[r²SCAN] CoNi2In2 (P3m1, trigonal) (remark: doubtful): elastic stiffness c44 = 50.81 GPa, VRH Poisson's ratio = 0.392, polycrystalline longitudinal sound velocity = 4.207 km s⁻¹, transverse sound velocity vt of the polycrystalline aggregate = 1.772 km s⁻¹, θD from elastic constants = 237.9 K
[EAM (force field)] Fe3CoPt4 (P4/mmm): elastic stiffness c44 = 90.31 GPa, VRH Poisson's ratio = 0.375, polycrystalline longitudinal sound velocity = 4.279 km s⁻¹, transverse sound velocity vt of the polycrystalline aggregate = 1.915 km s⁻¹, θD from elastic constants = 274.6 K
[GGA-PBEsol] rocksalt SrO (Fm-3m, cubic): elastic stiffness c44 = 54.80 GPa, VRH Poisson's ratio = 0.238, polycrystalline longitudinal sound velocity = 5.827 km s⁻¹, transverse sound velocity vt of the polycrystalline aggregate = 3.415 km s⁻¹, θD from elastic constants = 440.1 K; vs expt.: C44 = 55.6 GPa (rocksalt), Poisson's ratio = 0.21, longitudinal speed of sound = 5.771 km/s (rock salt, single crystal, 298 K, Hill average from single-crystal constants, ultrasonic pulse), transverse speed of sound = 3.423 km/s (rock salt, single crystal, 298 K, Hill average from single-crystal constants, ultrasonic pulse), Debye temperature = 438.1 K (rock salt, 298 K, from elastic constants, Hill average of single-crystal elastic constants, ultrasonic pulse)
[PET-OMat-S (machine-learned potential)] Ti4IrNi3 (R-3m): elastic stiffness c44 = 17.64 GPa, VRH Poisson's ratio = 0.419, polycrystalline longitudinal sound velocity = 4.992 km s⁻¹, transverse sound velocity vt of the polycrystalline aggregate = 1.861 km s⁻¹, θD from elastic constants = 261.3 K
[MACE-MPA-0 (machine-learned potential)] Hf2AsP (R3m, rhombohedral): elastic stiffness c44 = 103.3 GPa, VRH Poisson's ratio = 0.240, polycrystalline longitudinal sound velocity = 4.864 km s⁻¹, transverse sound velocity vt of the polycrystalline aggregate = 2.845 km s⁻¹, θD from elastic constants = 353.1 K